Computed values

PBEsol+DMFT at 600 K with a fixed double counting run on tetragonal Ni1 Pd6 Te1 Ti1 in I4/mmm, No. 139, double counting: fixed, bands: pbesol, kelvin: 600 finished: magnetic ions' share of the states at the poorer edge of the gap by DMFT, taken as 0 if there is no gap or a wide band sets it = 0.00 %
r2SCAN+DMFT at 600 K with a fixed double counting run on τ-Co20Al3B6 finished: magnetic ions' share of the states at the poorer edge of the gap by DMFT, taken as 0 if there is no gap or a wide band sets it = 0.00 %, mean lasting moment of the Co atoms by DMFT = 0.35 μB
r2SCAN+DMFT at 600 K run on tetragonal O4 Re1 Sr1 in I41/a, No. 88 finished: magnetic ions' share of the states at the poorer edge of the gap by DMFT, taken as 0 if there is no gap or a wide band sets it = 60 %
r2SCAN+DMFT at 600 K with a fixed double counting run on orthorhombic Co3 Se4 in Cmmm, No. 65, double counting: fixed, bands: r2scan, kelvin: 600 finished: magnetic ions' share of the states at the poorer edge of the gap by DMFT, taken as 0 if there is no gap or a wide band sets it = 0.00 %
r2SCAN+DMFT at 600 K with no U on the anions and a fixed double counting run on triclinic As2 Cu5 O10 in P-1, No. 2, double counting: fixed, bands: r2scan, kelvin: 600 finished: magnetic ions' share of the states at the poorer edge of the gap by DMFT, taken as 0 if there is no gap or a wide band sets it = 0.00 %
PBEsol+DMFT at 600 K with a fixed double counting run on rhombohedral C5 Ta2 Zr3 in R-3m, No. 166 finished: magnetic ions' share of the states at the poorer edge of the gap by DMFT, taken as 0 if there is no gap or a wide band sets it = 0.00 %
PBEsol+DMFT at 600 K with a fixed double counting run on monoclinic Mn2 Se3 in C2/m, No. 12 finished: magnetic ions' share of the states at the poorer edge of the gap by DMFT, taken as 0 if there is no gap or a wide band sets it = 0.00 %